Simulation summary

Crystal  Space group  Method  Remark  Result
ScV2Si2  I4/mmm  DFT (PBE)  -  conventional cell volume 154.9 Å³; number of formula units Z 2; volume per atom 15.49 Å³
Cu2S  P43212  DFT (r2SCAN)  -  volume of the conventional unit cell (Z = 4) 174.5 Å³; volume per atom 14.54 Å³
CaPbTi2O6  Pmm2  DFT (r2SCAN)  -  unit cell volume 129.1 Å³; number of atoms in the cell 10
MnFeAl2  Pmmm  DFT (r2SCAN)  -  cell volume (4 atoms) 53.00 Å³
Zr2V4TaMoGe4  I4mm  N12  -  cell volume 369.4 Å³; number of formula units Z 2
Zr2Sn  P4/nmm  optPBE-vdW  -  conventional cell volume (6 atoms) 139.5 Å³; volume per atom 23.24 Å³
CaZnV2O7  C2  r²SCANh  -  unit cell volume 287.4 Å³; number of atoms in the cell 22; volume per atom 13.06 Å³
GaSb  Fm-3m  DFT (r2SCAN)  -  unit-cell volume (8 atoms) 189.3 Å³; volume per atom 23.66 Å³
Ge7Si  Cm  PET-OMAD-S (machine-learned potential)  -  cell volume 358.0 Å³; number of formula units Z 2
Nb2CoAl  F-43m  PW91  -  volume of the unit cell (Z = 4) 249.6 Å³
Be3ZnS2Se2  I4/mmm  DFT (PBE)  -  cell volume 239.3 Å³; number of formula units Z 2
L12 Ni3Sn  Pm-3m  vdW-DF2  -  cell volume 56.74 Å³; number of formula units Z 1
Mg2Be4Se3Te3  P3m1  hybrid DFT (HSE06)  -  cell volume 273.5 Å³; number of formula units Z 1
La2MnCuSi4  Amm2  DFT (PBEsol)  -  unit-cell volume (Z = 2) 293.1 Å³; volume per atom 18.32 Å³
GaB2Sb2P  Amm2  r²SCAN+rVV10  -  cell volume V (Z = 4) 553.4 Å³
Ba2CuO2Br  R-3m  PET-OMAD-S (machine-learned potential)  -  volume of the conventional unit cell (hexagonal axes) 459.3 Å³; number of formula units Z 3
FeCo7  P-6m2  MEAM (force field)  -  unit cell volume (8 atoms) 89.45 Å³
TbAl2Ge2  P-3m1  CHGNet 0.3.0 (machine-learned potential)  -  unit cell volume 105.9 Å³; number of atoms in the cell 5; volume per atom 21.18 Å³
HfGeAs2  Cmcm  r²SCAN+rVV10  -  volume of the conventional unit cell 1280 Å³; number of formula units Z 16
ZnHgSn2P3Sb  P1  DFT (LDA)  -  volume of the conventional unit cell 198.7 Å³; number of formula units Z 1
W3Ru3AgAl  Pmm2  DFT (r2SCAN)  -  unit-cell volume (8 atoms) 120.2 Å³; volume per atom 15.02 Å³
KYIn2I6  R3  r²SCANh  -  unit-cell volume (hexagonal axes, 30 atoms) 1399 Å³
WAg  Cmme  EAM (force field)  -  cell volume (Z = 4) 136.3 Å³; volume per atom 17.04 Å³
KFeO2  Pna21  r²SCAN+U+rVV10  -  unit-cell volume 251.8 Å³; number of atoms in the cell 16
NaMnFeF6  P321  PBE+U  -  unit-cell volume (27 atoms) 371.5 Å³
Zr5CdBi3  P63/mcm  DFT (r2SCAN)  -  unit cell volume (18 atoms) 411.8 Å³; volume per atom 22.88 Å³
In2GaAl3N6  P3m1  SOGGA  -  cell volume V (Z = 1) 145.8 Å³
Tl2SI6  Fm-3m  r²SCAN+rVV10  -  unit cell volume (Z = 4) 1315 Å³
ordered Zr0.75Ti0.25O2  I-42m  SevenNet-l3i5 (machine-learned potential)  -  conventional cell volume (24 atoms) 275.5 Å³
CdIn2SiO6  R3  DFT (PBEsol)  -  cell volume (hexagonal axes) 343.3 Å³; number of atoms in the cell 30; volume per atom 11.44 Å³
CuNiAl3  Cmcm  HISS  doubtful: it relaxed to a cell whose proportions differ from the given one's by over 8%  cell volume V (Z = 4) 261.2 Å³
Mg4HgS5  R3m  r²SCANh  -  volume of the unit cell (hexagonal axes) 697.2 Å³; number of formula units Z 3; volume per atom 23.24 Å³